Calculated properties

Measurements on ErMnO3 (hexagonal, P63cm) find a density of 7.282 g/cm³ (X-ray diffraction). When ErMnO3 (erbium manganite) [Pnma, orthorhombic] is calculated with HSE06, the ρ_calc is 8.10 g/cm^3.
When IrMo2 [Cmcm, orthorhombic] is calculated with PBEsol, the ρ_calc is 14.30 g/cm^3, the mean nearest-neighbour (NN) spacing is 2.680 Å, the a-axis lattice constant is 2.779 Å, the unit-cell parameter b is 14.50 Å, the lattice parameter c is 4.430 Å and the mean distance between the molybdenum site and the 12 closest atoms is 2.769 Å.
When AlIn4N5 [Cc, monoclinic] is calculated with r2SCAN, the ρ_calc is 6.42 g/cm^3, the energy relative to the most stable decomposition products is 23 meV atom⁻¹ and the cohesive energy is 4.10 eV per atom.
We ran r2SCAN on NbPrNaKO5 [P4/nmm, tetragonal] and found that its ρ_calc is 4.55 g/cm^3 and its energy relative to the most stable decomposition products is -22 meV atom⁻¹.
We ran HSE06 on Sc4Pb3O9 [R-3, rhombohedral] and found that its ρ_calc is 7.099 g/cm^3, its mean nearest-neighbour (NN) spacing is 2.164 Å, its a-axis lattice constant is 5.716 Å, its lattice parameter c is 23.45 Å and its average distance from the Pb site to its first coordination shell is 2.789 Å.
We ran r2SCAN on Sn2C [P-6m2, hexagonal] (treated as non-magnetic) and found that its ρ_calc is 4.87 g/cm^3, its cohesive energy is 4.61 eV per atom and its density of states at the Fermi level is 0.247 per eV per atom.
When melt-quenched amorphous Sn0.47Ge0.3In0.23O1.885 is calculated with r2SCAN+rVV10 (remark: a learned potential made the glass), the volumetric mass density is 6.055 g/cm^3, the modulus of elasticity is 100.002 GPa, the average cation CN is 5.411, the bond length (mean) is 2.023 Å and the ΔEf is -1.745 eV per atom.
We ran r2SCAN on Nb2TiCN2 [Amm2, orthorhombic] and found that its ρ_calc is 7.056 g/cm^3, its mean nearest-neighbour (NN) spacing is 2.209 Å, its a-axis lattice constant is 2.809 Å, its unit-cell parameter b is 8.907 Å, its lattice parameter c is 5.149 Å and its mean distance between the titanium site and the 6 closest atoms is 2.207 Å.